Computed values

BaAsSe2F [P-1, No. 2] | r²SCAN+rVV10 | elastic stiffness constant C11: 67.5 GPa | elastic stiffness constant C12: 10.5 GPa | elastic stiffness constant C13: 16.4 GPa | elastic stiffness constant C22: 51.3 GPa | elastic stiffness constant C23: 17.0 GPa | elastic stiffness constant C33: 32.8 GPa